Computed values

According to DFT-r2SCAN, tantalum niobium oxide (TaNbO5) (Cc) has an average on-site force constant of Ta of 484 N/m, an average on-site force constant of Nb of 581 N/m and an average on-site force constant of O of 236 N/m. According to DFT-r2SCAN, arsenopyrite-type RhP2 (P21/c) has an average on-site force constant of Rh of 315 N/m and an average on-site force constant of P of 235 N/m. At the DFT-r2SCAN level, monoclinic nickel diphosphide shows an average on-site force constant of Ni of 210 N/m and an average on-site force constant of P of 240 N/m. According to DFT-r2SCAN, iron germanide (Fe6Ge5) (C2/m) has an average on-site force constant of Fe of 138 N/m and an average on-site force constant of Ge of 138 N/m. According to DFT-r2SCAN, barium copper scandium oxide (Ba2CuScO4) (P4/mmm) has an average on-site force constant of Ba of 98 N/m, an average on-site force constant of Cu of 215 N/m, an average on-site force constant of Sc of 258 N/m and an average on-site force constant of O of 155 N/m. According to r2SCAN+U+rVV10, manganese palladium oxide (MnPdO4) (C2/m) has an average on-site force constant of Mn of 420 N/m, an average on-site force constant of Pd of 622 N/m and an average on-site force constant of O of 247 N/m. According to DFT-r2SCAN, quaternary Heusler MnFeCoSi has an average on-site force constant of Mn of 233 N/m, an average on-site force constant of Fe of 201 N/m, an average on-site force constant of Co of 205 N/m and an average on-site force constant of Si of 170 N/m. According to DFT-r2SCAN, Ca3Ga2N4 (C2/c) has an average on-site force constant of Ca of 124 N/m, an average on-site force constant of Ga of 275 N/m and an average on-site force constant of N of 185 N/m. At the r2SCAN+rVV10 level, S1 Sr3 Te2 (I4/mmm) shows an average on-site force constant of Sr of 70 N/m, an average on-site force constant of Te of 80 N/m and an average on-site force constant of S of 50 N/m. According to r2SCAN+rVV10, C6H9N3S3 (P63/m) has an average on-site force constant of C of 723 N/m, an average on-site force constant of H of 225 N/m, an average on-site force constant of N of 565 N/m and an average on-site force constant of S of 306 N/m. At the r2SCAN+rVV10 level, LiSrBi intermetallic (Pnma) shows an average on-site force constant of Li of 34 N/m, an average on-site force constant of Sr of 57 N/m and an average on-site force constant of Bi of 67 N/m. According to DFT-r2SCAN, lanthanum zinc titanium oxide (La2ZnTi2O8) (P-4m2) has an average on-site force constant of La of 207 N/m, an average on-site force constant of Zn of 122 N/m, an average on-site force constant of Ti of 437 N/m and an average on-site force constant of O of 184 N/m. According to DFT-r2SCAN, silver metasilicate (Ag2SiO3) (P212121) has an average on-site force constant of Ag of 88 N/m, an average on-site force constant of Si of 688 N/m and an average on-site force constant of O of 294 N/m. According to r2SCAN+U, manganese niobium oxide (Mn3Nb6O11) (P-3m1) has an average on-site force constant of Mn of 147 N/m, an average on-site force constant of Nb of 391 N/m and an average on-site force constant of O of 186 N/m. According to r2SCAN+U, CoB2O4 (C2/c) has an average on-site force constant of Co of 166 N/m, an average on-site force constant of B of 497 N/m and an average on-site force constant of O of 384 N/m. At the r2SCAN+rVV10 level, Al(OH)2At·2H2O (C2/c) shows an average on-site force constant of Al of 364 N/m, an average on-site force constant of O of 530 N/m, an average on-site force constant of H of 263 N/m and an average on-site force constant of At of 34 N/m. According to DFT-r2SCAN, Zn2OS (I-42d) has an average on-site force constant of Zn of 135 N/m, an average on-site force constant of O of 179 N/m and an average on-site force constant of S of 170 N/m. At the DFT-r2SCAN level, Cu2 Ge1 Hg1 S2 Te2 (Fmm2) shows an average on-site force constant of Cu of 57 N/m, an average on-site force constant of Hg of 60 N/m, an average on-site force constant of Ge of 179 N/m, an average on-site force constant of Te of 133 N/m and an average on-site force constant of S of 112 N/m. According to DFT-r2SCAN, distrontium cuprate (Sr2CuO3) (Immm) has an average on-site force constant of Sr of 130 N/m, an average on-site force constant of Cu of 225 N/m and an average on-site force constant of O of 129 N/m. At the r2SCAN+U level, magnesium manganese tantalum oxide (Mg2Mn2Ta2O9) (P-3c1) shows an average on-site force constant of Mg of 154 N/m, an average on-site force constant of Mn of 134 N/m, an average on-site force constant of Ta of 577 N/m and an average on-site force constant of O of 218 N/m. According to DFT-r2SCAN, iron platinum nitride (Fe3PtN) (Pm-3m) has an average on-site force constant of Fe of 167 N/m, an average on-site force constant of Pt of 124 N/m and an average on-site force constant of N of 259 N/m. According to r2SCAN+U, CuNiAuO4 (Imma) has an average on-site force constant of Cu of 95 N/m, an average on-site force constant of Ni of 212 N/m, an average on-site force constant of Au of 547 N/m and an average on-site force constant of O of 164 N/m. At the r2SCAN+rVV10 level, Br4 Ce1 Cl2 Cs2 (C2/m) shows an average on-site force constant of Cs of 20 N/m, an average on-site force constant of Ce of 210 N/m, an average on-site force constant of Br of 50 N/m and an average on-site force constant of Cl of 52 N/m. According to r2SCAN+rVV10, Cu2 Hg1 S1 Si1 Te3 (Cm) has an average on-site force constant of Cu of 65 N/m, an average on-site force constant of Hg of 65 N/m, an average on-site force constant of Si of 194 N/m, an average on-site force constant of Te of 132 N/m and an average on-site force constant of S of 142 N/m. According to r2SCAN+rVV10, zinc-blende GaSb (F-43m) has an average on-site force constant of Ga of 130 N/m and an average on-site force constant of Sb of 155 N/m. According to r2SCAN+U, vanadium molybdenum fluoride (V2MoF8) (C2/m) has an average on-site force constant of V of 294 N/m, an average on-site force constant of Mo of 386 N/m and an average on-site force constant of F of 118 N/m. At the DFT-r2SCAN level, Cl1 Lu1 Mo1 O4 (P-1) shows an average on-site force constant of Lu of 193 N/m, an average on-site force constant of Mo of 962 N/m, an average on-site force constant of O of 263 N/m and an average on-site force constant of Cl of 73 N/m. According to DFT-r2SCAN, La1 O6 Pt1 Sb1 (P312) has an average on-site force constant of La of 147 N/m, an average on-site force constant of Pt of 712 N/m, an average on-site force constant of Sb of 563 N/m and an average on-site force constant of O of 225 N/m. According to r2SCAN+rVV10, Br1 Eu1 I1 (Pnma) has an average on-site force constant of Eu of 52 N/m, an average on-site force constant of I of 45 N/m and an average on-site force constant of Br of 60 N/m. At the DFT-r2SCAN level, copper indium fluoride (Cu2InF6) (Pnnm) shows an average on-site force constant of Cu of 130 N/m, an average on-site force constant of In of 314 N/m and an average on-site force constant of F of 96 N/m. According to r2SCAN+rVV10, tetragonal thallium indium diselenide (I4/mcm) has an average on-site force constant of Tl of 24 N/m, an average on-site force constant of In of 135 N/m and an average on-site force constant of Se of 91 N/m. According to r2SCAN+rVV10, GeAsTe3 (P21/m) has an average on-site force constant of Ge of 67 N/m, an average on-site force constant of As of 72 N/m and an average on-site force constant of Te of 71 N/m.